compound, space group, functional, result
CoCuAl, P3m1, PBE, cell volume V 37.62 Å³; number of atoms in the cell 3
LaLu2O4, Cmcm, SevenNet-0 (machine-learned potential), cell volume V (28 atoms) 398.7 Å³; volume per atom 14.24 Å³
PtAgCu2, P4mm, r2SCAN, volume of the unit cell 55.36 Å³; number of formula units Z 1
Ni2Mo3O8, P63mc, revPBE, unit-cell volume 293.5 Å³; number of atoms in the cell 26; volume per atom 11.29 Å³
Ca5B3CN5, I4mm, r2SCAN+rVV10, volume of the unit cell (28 atoms) 397.3 Å³
CaCuSe2, P4/mmm, revPBE, cell volume V 96.31 Å³; number of atoms in the cell 4
BeZnGe2As4, I-4, revPBE0, cell volume V (16 atoms) 343.7 Å³
BaRhSO6, P312, optPBE-vdW, unit-cell volume (Z = 1) 123.6 Å³